## La3NiInS7 (P63), at 600 K
DFT-r2SCAN results
cubic forces at classical thermal displacements percent of harmonic: 27
four phonon percent of heat carrying phonons scattering: 10
tunnelling percent of conductivity: 34

## Nd4MnOSe6 (P63mc), at 300 K
DFT-r2SCAN results
cubic forces at classical thermal displacements percent of harmonic: 17
four phonon percent of heat carrying phonons scattering: 18
tunnelling percent of conductivity: 48

## Na2Ba2UO2S4 (P-1), at 300 K
DFT-r2SCAN results
cubic forces at classical thermal displacements percent of harmonic: 18
four phonon percent of heat carrying phonons scattering: 28
tunnelling percent of conductivity: 21

## LaCoTeO6 (P312), at 300 K
r2SCAN+U results
cubic forces at classical thermal displacements percent of harmonic: 13
four phonon percent of heat carrying phonons scattering: 4
tunnelling percent of conductivity: 2

## W3MoS8 (P-6m2), at 300 K
r2SCAN+rVV10 results
cubic forces at classical thermal displacements percent of harmonic: 12
four phonon percent of heat carrying phonons scattering: 5
tunnelling percent of conductivity: 0.00

## ScInF6 (R-3), at 300 K
DFT-r2SCAN results
cubic forces at classical thermal displacements percent of harmonic: 21
four phonon percent of heat carrying phonons scattering: 18
tunnelling percent of conductivity: 12

## C2H6MnO6P2 (P-1), at 300 K
r2SCAN+rVV10 results
cubic forces at classical thermal displacements percent of harmonic: 15
four phonon percent of heat carrying phonons scattering: 26
tunnelling percent of conductivity: 26

## Ba2FeTaO6 (Fm-3m), at 600 K
r2SCAN+U results
cubic forces at classical thermal displacements percent of harmonic: 21
four phonon percent of heat carrying phonons scattering: 12
tunnelling percent of conductivity: 16

## ZrSeS2 (P21/m), at 300 K
r2SCAN+rVV10 results
cubic forces at classical thermal displacements percent of harmonic: 16
four phonon percent of heat carrying phonons scattering: 8
tunnelling percent of conductivity: 1

## Gd3NbO7 (P-1), at 300 K
DFT-r2SCAN results
cubic forces at classical thermal displacements percent of harmonic: 14
four phonon percent of heat carrying phonons scattering: 16
tunnelling percent of conductivity: 27

## double perovskite Sr2TbRuO6, at 600 K
DFT-r2SCAN results
cubic forces at classical thermal displacements percent of harmonic: 21
four phonon percent of heat carrying phonons scattering: 17
tunnelling percent of conductivity: 31

## Na2Si2O5 (P21/c), at 300 K
DFT-r2SCAN results
cubic forces at classical thermal displacements percent of harmonic: 14
four phonon percent of heat carrying phonons scattering: 11
tunnelling percent of conductivity: 15

## Au3ScO6 (P-1), at 600 K
DFT-r2SCAN results
cubic forces at classical thermal displacements percent of harmonic: 20
four phonon percent of heat carrying phonons scattering: 21
tunnelling percent of conductivity: 8

## 4H-SnSe2 (P63mc), at 300 K
r2SCAN+rVV10 results
cubic forces at classical thermal displacements percent of harmonic: 17
four phonon percent of heat carrying phonons scattering: 6
tunnelling percent of conductivity: 1

## alpha-Gd2Mo3O12, at 300 K
DFT-r2SCAN results
cubic forces at classical thermal displacements percent of harmonic: 14
four phonon percent of heat carrying phonons scattering: 19
tunnelling percent of conductivity: 53

## Ag2CuInS4 (I-4), at 300 K
DFT-r2SCAN results
cubic forces at classical thermal displacements percent of harmonic: 27
four phonon percent of heat carrying phonons scattering: 25
tunnelling percent of conductivity: 3

## BaRuTeO6 (P312), at 300 K
DFT-r2SCAN results
cubic forces at classical thermal displacements percent of harmonic: 15
four phonon percent of heat carrying phonons scattering: 6
tunnelling percent of conductivity: 4

## Ba2PdZrO6 (Fm-3m), at 600 K
DFT-r2SCAN results
cubic forces at classical thermal displacements percent of harmonic: 21
four phonon percent of heat carrying phonons scattering: 10
tunnelling percent of conductivity: 12

## LaCuO3 (R-3c), at 600 K
DFT-r2SCAN results
cubic forces at classical thermal displacements percent of harmonic: 23
four phonon percent of heat carrying phonons scattering: 22
tunnelling percent of conductivity: 28